According to r²SCAN+rVV10, Cs₂NaSbF₆ in P4/nmm, No. 129 has a net magnetic moment of 0.00 μB/formula unit.

According to r2SCAN, SCBO (SrCu₂(BO₃)₂) in I4/mcm, No. 140 has a magnetic moment of 0.00 μB/formula unit.